First-principles data

| compound | symmetry | system | theory | remark | result |
|---|---|---|---|---|---|
| Ag2BiS3 | P-1 | - | r²SCAN | - | mean Bader charge (Ag) 0.52 e; mean Bader charge (Bi) 1.31 e; mean Bader charge (S) -0.78 e |
| Ca2Pd3Sn4 | Cmce | - | r²SCAN | - | states at the Fermi level per eV per atom of its element (Ca 3d) 0.38; states at the Fermi level per eV per atom of its element (Pd 4d) 0.21; states at the Fermi level per eV per atom of its element (Sn 5s) 0.053; states at the Fermi level per eV per atom of its element (Sn 5p) 0.44 |
| CsNpSSe | P-3m1 | - | r2SCAN+rVV10 shifted to the HSE06 gap | - | calculated onset above band gap 0.45 eV; onset of direct absorption at 10 per μm 1.78 eV; direct absorption at 589 nm 19 per μm; efficiency of an ideal solar cell 0.5 μm thick by direct absorption 19.8 % |
| Al12Ga8Li9MgN31Si2Sr8 | P1 | - | r²SCAN | - | volume 11.9 Å³ per atom |
| Nb4VW3 | Pmmn | - | r²SCAN | - | mean Bader charge (Nb) 0.29 e; mean Bader charge (V) 0.63 e; mean Bader charge (W) -0.60 e |
| C17H23(0001) surface | P-3 | - | r2SCAN+rVV10 | - | surface energy 0.04 J/m² |
| Ag2BaMg4 | P42/mnm | - | r²SCAN | - | states at the Fermi level per eV per atom of its element (Ba 5d) 1.11; states at the Fermi level per eV per atom of its element (Ag 4d) 0.028 |
| C21H17NO | P21 | - | HSE | - | calculated band gap 3.67 eV |
| O4SnTi | Cm | negative charge carriers (e⁻) | HSE06 + SOC | - | Seebeck coefficient at 300 K (doping 1e+18 per cm³) -518 μV/K; Seebeck coefficient at 300 K (doping 1e+19 per cm³) -322 μV/K; Seebeck coefficient at 300 K (doping 1e+20 per cm³) -146 μV/K; Seebeck coefficient at 300 K (doping 1e+21 per cm³) -47 μV/K |
| cubic La2O3 | - | zirconium incorporated on the lanthanum sublattice, 8a (0, 0, 0) | HSE | - | zero phonon line (hole capture at charge 0) 4.49 eV; relaxation energy (hole capture at charge 0) 0.94 eV; mean phonon energy (hole capture at charge 0) 46 meV; lower bound on the Huang Rhys factor (hole capture at charge 0) 20.4; classical barrier to nonradiative capture (hole capture at charge 0) 3.36 eV; emission peak if radiative (hole capture at charge 0) 3.55 eV |
| BaS4SnZn | Fdd2 | - | r2SCAN+rVV10 | - | hole mass (along b) 0.74 m_e; hole mass (along c) 2.0 m_e; hole mass (along a) 5.0 m_e |
| ClGa3Li4O12Si3 sodalite | - | - | r²SCAN | - | bulk modulus 59 GPa |
| InGa2AlAs4 | Pmm2 | - | GGA-PBEsol | - | volume 24.0 Å³ per atom |
| Sb3Zr5(010) surface | Pnma | Sb termination above Zr | r²SCAN | - | surface energy 1.02 J/m² |
| ordered Mg0.25Cd0.5Zn0.25O | Imma | T/K = 300 | r²SCAN | - | median free path (heat carriers) 43 nm; median speed (heat carriers) 3.0 km/s; median lifetime (heat carriers) 14 ps |
| CsIrO6W | Imma | - | r²SCAN | - | resistivity times mean free path along worst axis 172 ×10⁻¹⁶ Ω m² |
| Br2Cl2HgTl2 | C2/m | - | r2SCAN+rVV10 shifted to the HSE06 gap | - | calculated onset above band gap 0.27 eV; onset of direct absorption at 10 per μm 3.42 eV; direct absorption at 589 nm 0.00 per μm; efficiency of an ideal solar cell 0.5 μm thick by direct absorption 6.7 % |
| Ba3Bi4Cu2Mg2 | P-3m1 | - | SevenNet-l3i5+D3(BJ) (machine-learned potential) | - | volume 31.5 Å³ per atom |
| Mg2Sc4Y | Cmmm | - | r²SCAN | - | net magnetic moment 0.00 μB per atom |
| K2NaH2F | Cm | - | WC | doubtful: it includes the strain energy of another functional's geometry | energy of mixing from K3H2F and Na3H2F in the P-3m1 structure 29.77 meV/atom |
| cubic NSc | - | scandium vacancy | r2SCAN with HSE06 band edges | further charges may be stable | transition level above valence band (+3/-3) 0.12 eV; transition level below conduction band (+3/-3) 0.80 eV |
| BaCu2Se2 | I4/mmm | - | r2SCAN + SOC | The undoped crystal's own electrons and holes change the coefficient by 10 μV/K or more up to 10¹⁸ per cm³ at 600 K and up to 10¹⁹ at 900 K, and the second set's often at heavier doping and lower temperature too. Those values, of which some even have their sign reversed, hang on the gap, and on giving electrons and holes the same relaxation time. r2SCAN usually makes a gap too narrow. HSE06 gives these bands a gap of 1.16 eV | undoped Seebeck coefficient (a, 300 K) -802 μV/K; undoped Seebeck coefficient (a, 600 K) -442 μV/K; undoped Seebeck coefficient (a, 900 K) -299 μV/K; undoped Seebeck coefficient (c, 300 K) 913 μV/K; undoped Seebeck coefficient (c, 600 K) 662 μV/K; undoped Seebeck coefficient (c, 900 K) 540 μV/K |
| AgSe3SrY | P21/m | T/K = 600 | r2SCAN+rVV10 | - | lattice thermal conductivity within one 100 nm grain (a) 0.61 W/(m K); lattice thermal conductivity within one 100 nm grain (b) 0.93 W/(m K); lattice thermal conductivity within one 100 nm grain (c) 0.52 W/(m K) |
| La5GdN6 | P1 | - | r2SCAN shifted to the HSE06 gap | - | refractive index at long wavelengths 2.85; electronic permittivity 8.10; refractive index at 589 nm 3.43; birefringence at long wavelengths 0.260; birefringence at 589 nm 0.325; onset of direct absorption at 1 per μm 1.66 eV |
| Bi3LaSn | Pbcm | - | r2SCAN+rVV10 | - | formation energy -0.45 eV per atom |
| HgGa4Sb4Te | R3m | F on Te's site, in the growth that favours it most | r2SCAN+rVV10 with HSE06 band edges | - | formation energy with Fermi level in mid gap 0.90 eV |
| LaPdRhSi2 | I-4m2 | - | r²SCAN | - | bulk modulus 127 GPa |
| CoGaO6Te | C2/c | - | r2SCAN+U | - | distance to the next valence band of its spin 0.00 eV |
| As2CdEu2 | Cmc21 | - | r2SCAN+rVV10 | - | states at the Fermi level per eV per atom of its element (Eu 5d) 0.039; states at the Fermi level per eV per atom of its element (Eu 4f) 0.18; states at the Fermi level per eV per atom of its element (Cd 4d) 0.001; states at the Fermi level per eV per atom of its element (As 4s) 0.001; states at the Fermi level per eV per atom of its element (As 4p) 0.018 |
| HfTi3Si2Ge2 | Pm | - | PET-MAD-S 1.6 (machine-learned potential) | - | shear modulus (Hill average) 81.08 GPa; Young's modulus (Hill average) 201.5 GPa; Poisson's ratio (Hill average) 0.243; longitudinal speed of sound in a polycrystal 5.921 km/s; transverse speed of sound in a polycrystal 3.451 km/s; elastic Debye temperature 452.7 K |
| CaGe3Mg4 | P4/mmm | - | r²SCAN | - | states at the Fermi level per eV per atom of its element (Ca 3d) 0.13; states at the Fermi level per eV per atom of its element (Ge 4s) 0.011; states at the Fermi level per eV per atom of its element (Ge 4p) 0.28 |
| ordered BaHf0.5Ti0.5O3 | P4mm | - | r²SCAN | - | largest longitudinal e 1.98 C/m²; largest longitudinal d 9.9 pC/N; largest shear d 8.4 pC/N; size of hydrostatic d 6.5 pC/N; largest longitudinal g 42.1 mV m/N; largest thickness coupling k2 7.3 % |